First-principles data

Li₅PbNb₂O₈ in P2, intermediate pair
functional: rVV10
remark: doubtful: it includes the strain energy of another functional's geometry
pairwise interaction energy ΔE_int (positive = repulsive): -0.394 eV